Computed values

GeSi2O6 (#5) by r²SCAN → volume of the conventional unit cell 232.3 Å³, number of atoms in the cell 18
Mg2Ge2PN3 (#5) by PBEsol → cell volume 219.9 Å³, number of formula units Z 2
Ti3Cu4SiGe (#190) by PBEsol → unit cell volume (Z = 2) 244.0 Å³, volume per atom 13.56 Å³
ZrScInAl (#139) by HSE06 → unit cell volume (Z = 4) 329.5 Å³, volume per atom 20.60 Å³